compound; symmetry; functional; result
ZrWSe4; Pc, monoclinic; GGA-PBE; cell volume V (12 atoms) 272.6 Å³
Ra4SnBi; P4/mmm; r²SCAN; cell volume V (6 atoms) 323.4 Å³
SrRuNiO6; P312, trigonal; HSE; "cell volume V 115.6 Å³; number of formula units Z 1"
thallium monobromide; I41md, tetragonal; vdW-DF-cx; "cell volume V (8 atoms) 279.8 Å³; volume per atom 34.97 Å³"
YZnPtGe2; F222, orthorhombic; r2SCAN+rVV10; "cell volume V (Z = 4) 355.4 Å³; volume per atom 17.77 Å³"
CuCd2GaS4; I-4; LDA; "cell volume V 331.1 Å³; number of atoms in the cell 16"
cobalt fluoride hydroxide; Pnma, orthorhombic; r²SCAN; cell volume V (16 atoms) 149.6 Å³
2H-gallium monosulfide; -; HSE06+D3; "cell volume V 167.0 Å³; number of formula units Z 4"
ordered In0.2Al0.8Sb0.2As0.8; R3m, rhombohedral; MS2; cell volume V (hexagonal axes, 30 atoms) 755.0 Å³
Pt8Pb; I4/mmm, tetragonal; GGA-PBE; "cell volume V 296.3 Å³; number of atoms in the cell 18"
V3NbC3Si; Immm, orthorhombic; GGA-PBE; "cell volume V 178.5 Å³; number of atoms in the cell 16"
Na2Hf2SnTe6; C2/m, monoclinic; r2SCAN+rVV10; "cell volume V 690.4 Å³; number of formula units Z 2; volume per atom 31.38 Å³"
Mg3Zn2S5; R-3m, rhombohedral; HSE; "cell volume V (hexagonal axes) 512.1 Å³; number of formula units Z 3"
ZrMoW2N2; Amm2, orthorhombic; optPBE-vdW; cell volume V (Z = 2) 162.1 Å³
ordered Sn0.5Si0.5O2; Cmmm, orthorhombic; r²SCAN; "cell volume V 118.2 Å³; number of atoms in the cell 12"
manganese(II) selenite; Pnma, orthorhombic; r2SCAN+rVV10; "cell volume V 242.0 Å³; number of formula units Z 4; volume per atom 12.10 Å³"